DFT results

r2SCAN predicts that HgTlCl3 in No. 62 has a volume of the conventional unit cell of 572.0 Å³ and a number of atoms in the cell of 20.